LiNbO3-type lead nickelate
functional: r2SCAN+U
E$_{form}$: -1.15 eV per atom

magnesium manganese gold oxide MgMnAu$_{2}$O$_{6}$ (C2/c, #15)
functional: r2SCAN+U
stiffness coefficient c$_{11}$: 275 GPa
stiffness coefficient c$_{12}$: 73.4 GPa
stiffness coefficient c$_{13}$: 111 GPa
stiffness coefficient c$_{22}$: 87.9 GPa
stiffness coefficient c$_{23}$: 54.4 GPa
stiffness coefficient c$_{33}$: 226 GPa

magnesium cobalt antimonide MgCoSb (F$\bar{4}$3m, #216)
functional: PBEsol+DMFT
largest paramagnetic-state d-shell local moment at long times: 0.323 Bohr magnetons
largest instantaneous d-electron local moment: 1.350 Bohr magnetons
quasiparticle mass enhancement: 1.538

Pd3AuBi2Sb6 (R-3)
functional: r²SCAN
V/N: 24.3 Å³/atom

Y3Mg9Ag2 (Immm)
functional: r²SCAN
volume-specific absorption cross-section σ$_{abs}$/V of a small sphere in H₂O (400–700 nm): 23 μm²/μm³
volume-specific absorption cross-section σ$_{abs}$/V of a small sphere in H₂O (700–1350 nm): 5.2 μm²/μm³

CaVSi4O10 (P4/ncc)
functional: r2SCAN+U
NN Si–O separation: 1.59 angstrom
NN V–O separation: 2.04 angstrom
NN Ca–O separation: 2.35 angstrom

magnesium bismuth oxide MgBi$_{2}$O$_{6}$ (P4$_{2}$/mnm, #136), substitutional chromium on the bismuth site, sublattice concentration 1/8
functional: HSE06
computed widest gap in the density of states around E$_{F}$: 1.215 eV
computed energy gap between occupied and unoccupied states: 1.215 eV
net spin magnetic moment per cell: 1 Bohr magnetons
largest on-site spin moment: 0.980 Bohr magnetons
lab value: undoped MgBi2O6 (P42/mnm): optical gap 1.8 eV (diffuse reflectance)

strontium gold phosphide Sr$_{6}$Au$_{3}$P (P2$_{1}$/c, #14)
functional: r²SCAN
mean Bader charge on strontium atoms: 1.30 e
mean Bader charge on gold atoms: -1.90 e
mean Bader charge on phosphorus atoms: -2.13 e

Co-Rh compound CoRh$_{5}$ (Pmmm, #47)
functional: r²SCAN
partial DOS of Co 3d states at E$_{F}$ per eV and Co atom: 1.17
partial DOS of Rh 4d states at E$_{F}$ per eV and Rh atom: 1.22

bcc tantalum metal, dilute Pd solute
functional: r²SCAN
remark: it replaces Ta
heat of solution with respect to the pure elemental solute: -0.73 eV
solution energy at the solubility limit: 0.13 eV
solute relaxation volume: -4.3 Å³ per solute atom
maximum binding energy between the solute and a neighbouring vacancy: 0.37 eV

orthorhombic yttrium monoaluminate, substitutional zirconium on the yttrium site, in the growth limit that most favours this defect
functional: r2SCAN with HSE06 band edges
ΔE$_{f}$(q = +1) with the Fermi energy at the VBM: -3.46 eV
ΔE$_{f}$(q = 0) with the Fermi energy at the VBM: 2.07 eV
ΔE$_{f}$(q = -1) with the Fermi energy at the VBM: 8.46 eV
ΔE$_{f}$(q = -2) with the Fermi energy at the VBM: 15.59 eV
ΔE$_{f}$(q = -3) with the Fermi energy at the VBM: 23.14 eV

C$_{8}$H$_{8}$N$_{2}$Br$_{2}$ (C2/m, #12)
functional: r2SCAN+rVV10
bulk modulus B$_{0}$: 12 GPa

Y-Ga-Sn compound Y$_{2}$GaSn (Amm2, #38)
functional: r²SCAN
electronic density of states N(E$_{F}$) with SO coupling: 0.64 per eV per atom

Sr-Pd-Pt-Al compound Sr$_{2}$PdPtAl$_{4}$ (Amm2, #38)
functional: r²SCAN
bulk modulus B$_{0}$: 61 GPa

ordered InP$_{0.75}$As$_{0.25}$ (P3m1, #156), +2.4% strain along [0001], no Poisson relaxation
functional: GFN1-xTB (tight binding)
lowest Γ-point phonon frequency excluding acoustic modes (imaginary reported as negative): 32.68 cm⁻¹

Pr-Cu-Sn compound PrCuSn (P6$_{3}$/mmc, #194)
functional: r²SCAN
partial DOS of Pr 5d states at E$_{F}$ per eV and Pr atom: 0.49
partial DOS of Cu 3d states at E$_{F}$ per eV and Cu atom: 0.063
partial DOS of Sn 5s states at E$_{F}$ per eV and Sn atom: 0.004
partial DOS of Sn 5p states at E$_{F}$ per eV and Sn atom: 0.12

magnesium tantalum niobium oxide Mg$_{2}$TaNb$_{2}$O$_{8}$ (P$\bar{1}$, #2)
functional: r²SCAN
E$_{coh}$: 6.45 eV per atom
mass per unit volume: 6.18 g/cm3
SOC-corrected cohesive energy: 6.41 eV per atom

NiClF$_{3}$ (P1, #1)
functional: r2SCAN+U+rVV10 shifted to the HSE06 gap
refractive index at 31° from [001] at a wavelength of 589 nm: 0.57
n(589 nm) at 36° from the b axis: 1.41
n(589 nm) at 59° from the b axis: 1.63

Sr2Ag15Zn2 (R-3m)
functional: r²SCAN
bare conduction-electron plasma energy E$_{p}$: 5.10 eV
minimum unscreened ħω_p over polarizations: 4.66 eV
lowest-energy plasmon: 7.23 eV
plasmonic figure of merit −ε′/ε″ at 633 nm: 2.8
solar absorptance α$_{s}$ (opaque): 16 %
luminous transmittance of a 10 nm thick film: 45 %

CaNi2(PO4)2 (C2/c)
functional: r2SCAN+U
VB1–VB2 splitting in the spin channel of the VBM: 0.01 eV

barium monouranate (BaUO$_{4}$) (Pbcm, #57)
functional: r²SCAN
rms displacement of O along the a axis at 298 K: 0.101 angstrom
rms displacement of O along the b axis at 298 K: 0.108 angstrom
O c-axis RMS displacement at 298 K: 0.105 angstrom

potassium silver selenide KAgSe (P4/nmm, #129), holes
functional: r2SCAN+SOC
remark: The undoped crystal's own electrons and holes change the coefficient by 10 μV/K or more up to 10¹⁸ per cm³ at 900 K, and the second set's often at heavier doping and lower temperature too. Those values hang on the gap, and on giving electrons and holes the same relaxation time. r2SCAN usually makes a gap too narrow. HSE06 gives these bands a gap of 1.34 eV
largest ratio of power factor to scattering time at 300 K: 9.9 ×10¹⁰ W/(m K² s)
largest ratio of power factor to scattering time at 600 K: 27 ×10¹⁰ W/(m K² s)
largest ratio of power factor to scattering time at 900 K: 42 ×10¹⁰ W/(m K² s)

strontium niobium oxide Sr$_{2}$NbO$_{4}$ (I4/mmm, #139)
functional: r²SCAN
modulus of the niobium nuclear quadrupole coupling e²Qq/h: 30.1 MHz
highest NQR transition frequency for Nb: 5.01 MHz

Y-Ga-Al compound Y$_{2}$GaAl$_{2}$ (C2/m, #12)
functional: r²SCAN
free-carrier plasma frequency: 2.61 eV
root-mean-square Fermi velocity: 3.41 ×10⁵ m/s
ρ$_{0}$ × λ: 26.7 ×10⁻¹⁶ Ω m²
lowest Drude plasma frequency: 2.19 eV
ω$_{p}$,max: 3.14 eV
product of bulk resistivity and mean free path (ρ$_{0λ}$) along the optimal axis: 18.7 ×10⁻¹⁶ Ω m²